Computed values

formula  symmetry  theory  result
RuSi2  Fm-3m  PBE  conventional cell volume 183.8 Å³; number of atoms in the cell 12
CsICl2  R-3m  SCAN  conventional cell volume (hexagonal axes, 12 atoms) 423.5 Å³; volume per atom 35.29 Å³
Pb3CuEu5  P6_3/mcm  PBE+U  conventional cell volume 616.3 Å³; number of atoms in the cell 18
AlCu4Mg  F-43m  PET-OMat-S (machine-learned potential)  conventional cell volume (Z = 4) 329.7 Å³
ordered ScSb0.2P0.8  Immm  r2SCAN  conventional cell volume (20 atoms) 401.8 Å³
RhPt2Ge  Fmmm  r2SCAN  conventional cell volume (32 atoms) 472.6 Å³; volume per atom 14.77 Å³
Bi3LaS6  P2_1/m  r2SCAN+rVV10  conventional cell volume 493.6 Å³; number of formula units Z 2
RaGe4O9  Pna2_1  r2SCAN  conventional cell volume 793.0 Å³; number of atoms in the cell 56
GdVO4  I41/amd  PBE  conventional cell volume (24 atoms) 338.0 Å³; volume per atom 14.08 Å³
Al8Y3La  P-4m2  PBE  conventional cell volume 250.9 Å³; number of formula units Z 1; volume per atom 20.91 Å³
Sc2CuAsS2  I-4m2  PET-OMAD-S (machine-learned potential)  conventional cell volume (Z = 2) 268.9 Å³
Al5W  P6_322  PET-MAD-S 1.6 (machine-learned potential)  conventional cell volume (12 atoms) 180.8 Å³; volume per atom 15.07 Å³
Rh5CoAl6  Cmmm  r2SCAN+rVV10  conventional cell volume (24 atoms) 307.9 Å³
Re3Si4Te3  Im-3m  HSEsol  conventional cell volume 702.0 Å³; number of formula units Z 4
Mn5LiO6  C2/m  r2SCAN+U  conventional cell volume 248.2 Å³; number of atoms in the cell 24
Y2Hf4W9Re3  P-3m1  PBE  conventional cell volume (18 atoms) 335.9 Å³
ZnBa2F6  I4/mmm  r2SCAN0  conventional cell volume (Z = 2) 268.0 Å³
BiLiCs2Cl6  Fm-3m  MS1  conventional cell volume (Z = 4) 1226 Å³; volume per atom 30.65 Å³
AuNi4Y2Ge3  P-4m2  r2SCAN  conventional cell volume (Z = 1) 162.3 Å³
Pd2IrNb3  P4/mmm  LDA  conventional cell volume 92.46 Å³; number of formula units Z 1
Nb2AlLa2Na2O10  I4/mmm  r2SCAN  conventional cell volume (34 atoms) 430.8 Å³; volume per atom 12.67 Å³
Ru5Ta3B2  P4/mbm  r2SCAN  conventional cell volume (20 atoms) 264.2 Å³
Ge2FeVO6  C2/c  PBE+U  conventional cell volume (40 atoms) 479.2 Å³
Cu2CrV6Ti6  Fmmm  MACE-MPA-0 (machine-learned potential)  conventional cell volume (60 atoms) 861.7 Å³; volume per atom 14.36 Å³